Calculated properties

compound; space group; theory; remark; result
NaMgAsI₆; P312, #149; SevenNet-l3i5+D3(BJ) (machine-learned potential); -; atomic volume 35 Å³/atom
RbTlSnF₆; P3̄1c, #163; DFT-r2SCAN; -; average electron effective mass 0.77 mₑ
Mn₅SiB₂; I4/mcm, #140; DFT-r2SCAN; -; atomic volume 10 Å³/atom
SrNiIrB₂; I4̄m2, #119; DFT-r2SCAN; metallic, and in good metals electrons carry most of the heat; "bulk-to-shear modulus ratio 1.44; longitudinal elastic wave velocity (v_l) 4.97 km/s; shear-wave speed c_s 2.98 km/s; average sound speed v_avg 3.30 km/s; characteristic Debye temperature Θ 399 K; theoretical minimum κ_L 1.0 W/(m K)"